Calculations on Ga2Gd [P6/mmm, no. 191] with r²SCAN (remark: other calculations of this phase find no net moment) yield a total spin moment per formula unit of 7.27 μB.